Computed values

* Gd$_{3}$SbO$_{3}$ in C2/m, monoclinic: PBEsol (remark: not the ground state) unit-cell volume 526.3 Å³, number of atoms in the cell 28
* K$_{5}$Tl(IO$_{3}$)$_{6}$ in P3, trigonal: r2SCAN unit cell volume (Z = 1) 535.2 Å³
* K3GaWN4 in Pnna: r2SCAN unit-cell volume 672.1 Å³, number of atoms in the cell 36, volume per atom 18.67 Å³
* WPd$_{3}$ in R$\bar{3}$m, rhombohedral: r2SCAN unit-cell volume (hexagonal axes, Z = 6) 362.6 Å³
* ordered La$_{3}$N$_{2}$Se$_{0.5}$S$_{0.5}$ in C2/m, monoclinic: HSE06 volume of the unit cell 501.5 Å³, number of atoms in the cell 24
* K3Li5In4 in I222: r2SCAN cell volume 690.5 Å³, number of formula units Z 2
* D022 NbNi$_{3}$: PBEsol unit-cell volume (8 atoms) 95.20 Å³
* Cs2Ga7Te in R-3m: r2SCAN+rVV10 unit-cell volume (hexagonal axes) 1772 Å³, number of atoms in the cell 60